Compound & Space group & Method & Result \\
\hline
Ir1 Mn3 & P2$_1$/m & r2SCAN & unit cell volume 335.3 Å³; number of atoms in the cell 24; volume per atom 13.97 Å³ \\
Ni2CoAl3 & P4/mmm & SCAN+rVV10 & unit cell volume (6 atoms) 68.30 Å³ \\
Ag1 F3 Na1 & Cc & r2SCAN & unit cell volume (Z = 4) 288.0 Å³ \\
ullmannite-type IrSbSe & - & PBEsol & unit cell volume (12 atoms) 236.4 Å³ \\